At the r2SCAN+rVV10 shifted to the HSE06 gap level, Nd(HSeO3)(SeO3)·2H2O [P212121] shows a refractive index n$_a$ at 589 nm of 1.76, an index of refraction along b at a wavelength of 589 nm of 1.77 and a n (E ∥ c, λ = 589 nm) of 1.75.
At the r2SCAN shifted to the HSE06 gap level, Y2MgPtO6 [P21/c] shows a principal refractive index at 589 nm (axis inclined 47° to c) of 2.15, a principal refractive index at 589 nm (12° from a) of 2.17 and an index of refraction along b at a wavelength of 589 nm of 2.20.
According to r2SCAN+U shifted to the HSE06 gap, Rb2MnSnO4 [I-4] has an ordinary refractive index at 589 nm of 1.85 and a n (E ∥ c, λ = 589 nm) of 1.86.
According to r2SCAN+rVV10 shifted to the HSE06 gap, Au$_2$SiS$_3$ [Pnnm, #58] has a refractive index n$_a$ at 589 nm of 2.79, an index of refraction along b at a wavelength of 589 nm of 2.73 and a n (E ∥ c, λ = 589 nm) of 2.64.